Zn3CuRh (Cmcm, No. 63) | r²SCAN | reflectance at 450 nm 45 % | reflectance at 550 nm 52 % | reflectance at 633 nm 62 % | reflectance at 650 nm 63 %
Pt5Zr3 (P4/mmm, No. 123) | r²SCAN | reflectance at 450 nm 44 % | reflectance at 550 nm 41 % | reflectance at 633 nm 39 % | reflectance at 650 nm 39 %